Computed values

compound & space group & method & result \\
\hline
Sr2La3CoFe4O15 & R3m & r2SCAN+U & unit cell volume (hexagonal axes, 75 atoms) 866.2 Å³ \\
Ni3AgCuAl3 & Pmm2, no. 25 & TM & unit cell volume 101.0 Å³; number of atoms in the cell 8 \\
Co8(AsPO7)(P2O7)3 & P1, no. 1 & r2SCAN+U & unit cell volume 493.7 Å³; number of atoms in the cell 44; volume per atom 11.22 Å³ \\
IrAuCd2In2 & P4/mmm & MACE-MPA-0 (machine-learned potential) & unit cell volume (Z = 4) 558.3 Å³ \\
NaN3 & I4/mcm, no. 140 & r²SCAN & unit cell volume (16 atoms) 198.7 Å³; volume per atom 12.42 Å³ \\
MoCo3Ni4 & I4/mmm, no. 139 & r²SCAN & unit cell volume 178.7 Å³; number of formula units Z 2; volume per atom 11.17 Å³ \\
Lu3NbO7 & Pnma & HSEsol & unit cell volume 546.0 Å³; number of atoms in the cell 44; volume per atom 12.41 Å³ \\
CsFe2GeAs & I4mm & r²SCAN & unit cell volume (Z = 2) 247.2 Å³ \\
BaNi5Ge3 & Cmcm, no. 63 & r²SCAN & unit cell volume 558.4 Å³; number of formula units Z 4 \\
Al3SbTe3 & P-3m1, no. 164 & r2SCAN+rVV10 & unit cell volume 458.6 Å³; number of formula units Z 2 \\
Ga4AlAs5 & Cm & SevenNet-0+D3(BJ) (machine-learned potential) & unit cell volume 457.4 Å³; number of formula units Z 2 \\
Fe4Co4C & I4/mmm, no. 139 & r²SCAN & unit cell volume 198.9 Å³; number of formula units Z 2; volume per atom 11.05 Å³ \\
Pt2Ge & I4/mmm & PET-MAD-S 1.6 (machine-learned potential) & unit cell volume 98.89 Å³; number of atoms in the cell 6 \\
orthorhombic SiS2 & - & PET-MAD-S 1.6+D3(BJ) (machine-learned potential) & unit cell volume (12 atoms) 295.7 Å³ \\
Sc3NiPt2 & P-3m1, no. 164 & r²SCAN & unit cell volume 204.8 Å³; number of formula units Z 2; volume per atom 17.07 Å³ \\
VNi3Si8 & Cmmm, no. 65 & PET-OMat-S (machine-learned potential) & unit cell volume (24 atoms) 331.4 Å³; volume per atom 13.81 Å³ \\
Cd3Zn2SeTe4 & Imm2 & GGA-PBEsol & unit cell volume 606.3 Å³; number of atoms in the cell 20 \\
RuCoNi & I4mm, no. 107 & GGA-PBEsol & unit cell volume (6 atoms) 68.07 Å³; volume per atom 11.35 Å³ \\
scheelite-type HfSiO4 & I41/a, no. 88 & GGA-PBEsol & unit cell volume (Z = 4) 231.9 Å³ \\
hcp Pd & - & LDA & unit cell volume (2 atoms) 28.54 Å³ \\
Y2Re4SiGeC2 & Amm2, no. 38 & MACE-MPA-0 (machine-learned potential) & unit cell volume 319.1 Å³; number of atoms in the cell 20 \\
BaFe2OSe2 & Pmmn, no. 59 & r2SCAN+rVV10 & unit cell volume 266.9 Å³; number of formula units Z 2 \\
MgTe & R3m, no. 160 & PET-OMAD-S (machine-learned potential) & unit cell volume (hexagonal axes) 600.1 Å³; number of formula units Z 9 \\
C6H6Cl2N2O & P-1, no. 2 & r2SCAN+D3(BJ) & unit cell volume (Z = 2) 376.5 Å³; volume per atom 11.07 Å³ \\
Ba5SSe4 & Immm & OFR2 & unit cell volume 689.2 Å³; number of atoms in the cell 20; volume per atom 34.46 Å³ \\
Ca2HgO3 & P-3m1, no. 164 & HSE & unit cell volume 84.10 Å³; number of formula units Z 1; volume per atom 14.02 Å³ \\
Ru6GaAl5 & Immm, no. 71 & r²SCAN & unit cell volume (24 atoms) 319.0 Å³; volume per atom 13.29 Å³ \\
Ra2Ti3Nb4O18 & P21/c, no. 14 & r²SCAN & unit cell volume (54 atoms) 703.1 Å³ \\
KCdBr3 & C2/c, no. 15 & r2SCAN+rVV10 & unit cell volume (60 atoms) 1870 Å³ \\
Mg2PdO4 & Cmmm, no. 65 & WC & unit cell volume 155.1 Å³; number of atoms in the cell 14 \\
ScTi4C4O & P4/nmm & r²SCAN & unit cell volume (20 atoms) 208.6 Å³ \\
Mn2PtNi5 & P4/mmm, no. 123 & GGA-PBEsol & unit cell volume (8 atoms) 91.66 Å³; volume per atom 11.46 Å³ \\